Calculated properties

When CsV3O(PO4)(P2O7)2 [Cm] is calculated with r2SCAN+U, the mean Bader effective charge Q_B of Cs is 0.93 e, the mean Bader effective charge Q_B of V is 2.34 e, the mean Bader effective charge Q_B of P is 3.90 e and the mean Bader effective charge Q_B of O is -1.45 e.